Simulation summary

crystal, system, functional, remark, result
amorphous Ta28.57O71.43, Na_Ta, HSE06, this method failed its lab check; a learned potential made the glass, standard deviation over sites of the transition level above valence band (-2/-3) 0.31 eV; standard deviation over sites of the transition level above valence band (-3/-4) 0.26 eV; standard deviation over sites of the transition level above valence band (-2/-4) 0.23 eV
amorphous In40O60, Sb_In, HSE06, this method failed its lab check; a learned potential made the glass; often metastable, standard deviation over sites of the transition level above valence band (+2/0) 0.20 eV
amorphous La40O60, Al_La, HSE06, this method failed its lab check; a learned potential made the glass; the carrier often lies away from the defect, standard deviation over sites of the transition level above valence band (+1/0) 0.25 eV; standard deviation over sites of the transition level above valence band (0/-1) 0.18 eV
amorphous Y2O3, Au on Y's site, HSE06, this method failed its lab check; a learned potential made the glass, standard deviation over sites of the transition level above valence band (0/-1) 0.26 eV; standard deviation over sites of the transition level above valence band (-1/-2) 0.24 eV; standard deviation over sites of the transition level above valence band (0/-2) 0.22 eV
amorphous La18.18Si18.18O63.64, C_i, HSE06, this method failed its lab check; a learned potential made the glass, standard deviation over sites of the transition level above valence band (-2/-4) 0.39 eV; standard deviation over sites of the transition level above valence band (+2/-1) 0.39 eV; standard deviation over sites of the transition level above valence band (-1/-4) 0.36 eV; standard deviation over sites of the transition level above valence band (+2/-2) 0.46 eV
amorphous Hf33.33O66.67, Pt_Hf, HSE06, this method failed its lab check; a learned potential made the glass, standard deviation over sites of the transition level above valence band (+1/0) 0.28 eV; standard deviation over sites of the transition level above valence band (0/-1) 0.25 eV; standard deviation over sites of the transition level above valence band (-1/-2) 0.22 eV; standard deviation over sites of the transition level above valence band (-2/-3) 0.50 eV; standard deviation over sites of the transition level above valence band (-3/-4) 0.41 eV; standard deviation over sites of the transition level above valence band (0/-2) 0.19 eV
amorphous TeO2, Cl on O's site, HSE06, this method failed its lab check; a learned potential made the glass, standard deviation over sites of the transition level above valence band (+1/0) 0.22 eV
amorphous SrTiO3, interstitial H, HSE06, this method failed its lab check; a learned potential made the glass; the carrier often lies away from the defect, standard deviation over sites of the transition level above valence band (+1/0) 0.13 eV; standard deviation over sites of the transition level above valence band (0/-1) 0.39 eV
amorphous La2Hf2O7, Pb on Hf's site, HSE06, this method failed its lab check; a learned potential made the glass; the carrier often lies away from the defect, standard deviation over sites of the transition level above valence band (+1/0) 0.23 eV
"non-crystalline O-In-Ga-Zn (14.3 at.% In, 14.3 at.% Ga and 14.3 at.% Zn, balance O)", Ba-for-In substitution, HSE06, this method failed its lab check; a learned potential made the glass, standard deviation over sites of the transition level above valence band (0/-1) 0.43 eV
amorphous Al40O60, I_O, HSE06, this method failed its lab check; a learned potential made the glass; the carrier often lies away from the defect, standard deviation over sites of the transition level above valence band (+1/0) 0.25 eV; standard deviation over sites of the transition level above valence band (0/-1) 0.68 eV; standard deviation over sites of the transition level above valence band (+1/-1) 0.42 eV
amorphous Si36.36O45.45N18.18, Ti_Si, HSE06, this method failed its lab check in oxides; a learned potential made the glass; HSE06 spreads holes too much in silica; the carrier often lies away from the defect, standard deviation over sites of the transition level above valence band (+1/0) 0.19 eV
amorphous TiO2, Pb on Ti's site, HSE06, this method failed its lab check; a learned potential made the glass, standard deviation over sites of the transition level above valence band (+1/0) 0.31 eV; standard deviation over sites of the transition level above valence band (0/-1) 0.20 eV; standard deviation over sites of the transition level above valence band (-1/-2) 0.34 eV; standard deviation over sites of the transition level above valence band (0/-2) 0.14 eV